trigonal calcium magnesium nitride (CaMg2N2) (P-3m1, trigonal), vacancy on the magnesium sublattice (V_{Mg}) by r2SCAN with HSE06 band edges → number of unpaired electrons (q = -1) 1, number of unpaired electrons (q = -2) 0.00
Mg2CdZnS4 (P-42m) by LDA → formation energy from the elements -1.15 eV/atom
LaAg2Si2 (P4/nmm) by r2SCAN → average Bader charge of La 1.58 e, average Bader charge of Ag -0.56 e, average Bader charge of Si -0.23 e
orthorhombic calcium copper oxide (Ca3Cu2O5) (Immm, orthorhombic) by r2SCAN+rVV10 → shear modulus μ 74 GPa, E 188 GPa
orthorhombic UBr2Cl (Cmcm, orthorhombic) by r2SCAN+rVV10 → mean atomic volume 28.9 Å3/atom
cubic Ti-Ru-Rh-Al compound TiRuRhAl (F-43m, cubic) by r2SCAN + SOC (remark: The undoped crystal's own electrons and holes change the coefficient by 10 μV/K or more up to 10¹⁹ per cm³ at 300 K, up to 10²⁰ at 600 K and up to 10²⁰ at 900 K, and the second set's often at heavier doping and lower temperature too. Those values, of which some even have their sign reversed, hang on the gap, and on giving electrons and holes the same relaxation time. HSE06 gives these bands a gap of 0.45 eV) → intrinsic S at 300 K -47 μV K⁻¹, intrinsic S at 600 K -21 μV K⁻¹, intrinsic S at 900 K 0 μV K⁻¹
Ag2HgTcF8 (P2/m) by r2SCAN → Tc-site μ_spin magnitude (incl. SOC) 1.72 Bohr magnetons
tetragonal Ni-Ga compound Ni8Ga (I4/mmm, tetragonal) by r2SCAN → magnetisation μ0M 0.50 T, degree of spin polarisation at the Fermi energy -61 %
trigonal francium rubidium iodide (FrRb2I3) (P-3m1, trigonal) by r2SCAN+rVV10 shifted to the HSE06 gap → long-wavelength limit of the optical refractive index n∞ 1.71, high-frequency dielectric constant 2.92, index of refraction at 589 nm 1.75, birefringence Δn at long wavelengths 0.004, 589 nm birefringence 0.005, Abbe's number 27
orthorhombic K-Li-In-Bi compound K2LiInBi2 (Ibam, orthorhombic) by r2SCAN+rVV10 → rms vibrational amplitude of In in the a direction at 298 K 0.129 Å, rms displacement of In along the b axis at 298 K 0.136 Å, root-mean-square displacement of indium along the c axis at 298 K 0.122 Å, rms vibrational amplitude of Bi in the a direction at 298 K 0.124 Å, rms displacement of Bi along the b axis at 298 K 0.141 Å, root-mean-square displacement of bismuth along the c axis at 298 K 0.127 Å
monoclinic In2Ga4Te3S3 (Cm, monoclinic), ultrathin sheet, 2 layers thick by r2SCAN+D3(BJ)-ATM (remark: doubtful) → CBM depth below vacuum 4.51 eV
orthorhombic Sr-La-Au compound SrLaAu3 (Cmcm, orthorhombic) by r2SCAN → minimum Au–Au interatomic distance 2.74 Å, distance between the nearest lanthanum and gold atoms 3.09 Å, distance between the nearest strontium and gold atoms 3.32 Å
triclinic CuFeBr2I2 (P1, triclinic), +1% biaxial strain parallel to (010) by PBEsol → mean atomic volume 31.7 Å3/atom
monoclinic GeSi3 (Cc, monoclinic), +3% axial strain along [100] at fixed cross-section by GFN1-xTB (tight binding) → DOS within ~0.2 eV of EF 0.103 states/eV per atom, E_strained − E_unstrained 6.635 meV per atom, applied uniaxial stress (σ > 0 for tension) 3.217 GPa
rhombohedral Ge2Bi2S2Te3 (R3m, rhombohedral), -1.6% biaxial strain parallel to (0001) by HSE06 → theoretical Eg 0.63 eV
rhombohedral gallium fluoride (GaF3) (R-3c, rhombohedral), (11-20) face, terminated by half a plane of F, with half a plane of F and F beneath by r2SCAN → filled surface-state level above Ev 1.84 eV, isotropic surface stress f (tensile positive) 0.0 N/m